First-principles data

VNbC2 (R-3m, rhombohedral) / DFT-r2SCAN (remark: the magnetic order is undecided) / total spin moment per formula unit 0.00 μB
Al2Mn (C2/c, monoclinic) / DFT-r2SCAN / total magnetization per formula unit 0.00 μB
CsUF7 (Pmmn) / DFT-r2SCAN / net magnetic moment 0.00 μB/formula unit
Rb2CuAuC4 (P-3m1) / DFT-r2SCAN / total spin moment 0.00 μB/formula unit
ZnY2O4 (I4/mmm, tetragonal) / DFT-r2SCAN / total spin moment 0.00 μB per formula unit
TaCr3Cu2S8 (R-3m, rhombohedral) / DFT-r2SCAN / total spin moment 0.00 μB per formula unit
MgNbCo2 (Fm-3m) / DFT-PBEsol (remark: other calculations of this phase find no net moment) / total spin moment per formula unit 0.99 μB
CuS (P-3m1) / r²SCAN+rVV10 / total magnetic moment per formula unit 0.00 μB
NiMnSe2O8 (P-3m1, trigonal) / DFT-HSE06 (remark: not the ground state) / magnetic moment per formula unit 7.00 μB
SnGe8S12 (P312, trigonal) / DFT-r2SCAN / net moment 0.00 μB/formula unit
rutile-type FeF2 / PBEsol+U / net moment 0.00 μB/formula unit
AgC2N3 (P3_121, trigonal) / r²SCAN+rVV10 / net moment per formula unit 0.00 μB
RhCu5 (P2/m) / DFT-r2SCAN / magnetic moment 0.39 μB per formula unit
Na2SnSe3 (P21/c) / HSE06+D3 / net moment per formula unit 0.00 μB
VY3O6 (R-3, rhombohedral) / r²SCAN+U (remark: the magnetic order is undecided) / total magnetic moment 2.0 μB/formula unit
Li11P4O16 (P2_1/m, monoclinic) / DFT-r2SCAN (remark: the magnetic order is undecided) / net magnetic moment 1.00 μB/formula unit
VTl2Te3O12 (R-3m, rhombohedral) / DFT-r2SCAN / total spin moment per formula unit 0.00 μB
Au6Co3Mn11 (P4mm, tetragonal) / DFT-r2SCAN / net moment per formula unit 4.85 μB
Sn2Pt2La (P4/nmm, tetragonal) / DFT-r2SCAN / total magnetic moment per formula unit 0.00 μB
BeLiBN2 (I-4m2, tetragonal) / DFT-r2SCAN / magnetic moment 0.00 μB per formula unit
MnP2F12 (I-42d, tetragonal) / DFT-r2SCAN (remark: another spin order may be lower) / net moment per formula unit 5.00 μB
MoW2Ti3B4 (Amm2, orthorhombic) / DFT-r2SCAN / net magnetic moment 0.00 μB/formula unit
Y3CeS6 (P2_1/m, monoclinic) / DFT-r2SCAN / magnetic moment 0.00 μB per formula unit
Hf3Sr4O10 (I4/mmm, tetragonal) / DFT-r2SCAN / total spin moment per formula unit 0.00 μB